Mg2LaAg (space group No. 216) by PBEsol -> volume of the conventional unit cell 378.2 Å³, number of atoms in the cell 16